Computed values

Bi1 Cl1 Te1 (No. 186) | r2SCAN+rVV10 | unit cell volume (Z = 2): 198.2 Å³